Calculated properties

* Rb3NaTiO4 (P21/c): r2SCAN E_above_hull 0.0 meV/atom, cohesive energy 4.41 eV per atom, ρ 3.78 g cm⁻³
* hafnia (Pca21), tantalum dopant on a hafnium site neighboring a strontium dopant on a hafnium site: HSE06 complex binding energy for Sr_Hf²⁻ + Ta_Hf⁺ ⇌ (Sr_Hf-Ta_Hf)⁻ (energy released on pairing) 0.53 eV, complex binding energy for Sr_Hf²⁻ + Ta_Hf⁰ ⇌ (Sr_Hf-Ta_Hf)²⁻ (energy released on pairing) 0.22 eV
* K2CaVF6 (Fm-3m): r2SCAN+U average electron effective mass 0.56 m_0
* ZnIn7 (Fm-3m): r2SCAN bare plasma frequency ωpl 9.42 eV, √⟨v_F²⟩ 15.3 ×10⁵ m/s, ρλ 8.76 ×10⁻¹⁶ Ω m²
* BaCaNb4O12 (P4/mmm): r2SCAN shifted to the HSE06 gap n(0) 2.26, optical dielectric constant 5.13, real refractive index (589 nm) 2.38, optical birefringence (λ → ∞) 0.001, birefringence at a wavelength of 589 nm 0.001, Abbe number Vd 14
* Sr(IO3)2·H2O (C2/c): r2SCAN (remark: has imaginary modes; without LO-TO splitting) highest phonon wavenumber at q = 0 (without LO–TO splitting) 3590 cm^-1
* BaSr2O (Fd-3m), hafnium dopant on a strontium site, 1 out of 16: r2SCAN unit-cell parameter a 11.06 Å, ⟨d⟩ from the doped site to its 2 NNs 1.999 Å, relative change in volume per atom -2.086 %
* Hf3Ni2Au3 (P-62m): r2SCAN number of electrons in occupied 5d states per Hf atom 3.1, barycentre of the filled part of the Hf 5d band referenced to the Fermi energy -2.92 eV, number of electrons in occupied 3d states per Ni atom 8.8, barycentre of the filled part of the Ni 3d band referenced to the Fermi energy -2.42 eV, number of electrons in occupied 5d states per Au atom 9.5, barycentre of the filled part of the Au 5d band referenced to the Fermi energy -5.41 eV
* Fe2WO6 (Pbcn): r2SCAN+U+rVV10 bulk modulus K 211 GPa
* Ca3Ga3Al2 (Cmcm): r2SCAN (remark: metallic, and in good metals electrons carry most of the heat) bulk/shear modulus ratio 1.38, longitudinal sound velocity vL 5.41 km s⁻¹, vt 3.29 km s⁻¹, average sound velocity 3.63 km s⁻¹, Debye temperature θD 382 K, lower limit of lattice thermal conductivity 0.83 W/m·K
* Ag6SnTe4 (Fmm2): r2SCAN+rVV10 volume per atom 25 Å³ per atom
* CoPt7 (Fm-3m): r2SCAN bare intraband plasma frequency ħω_p 7.09 eV, plasmonic figure of merit −ε′/ε″ at 633 nm 0.90, opaque-surface solar absorptance α_sol 23 %, visible transmittance T_vis at a film thickness of 10 nm 18 %, interband ε2 averaged over 800–2500 nm 52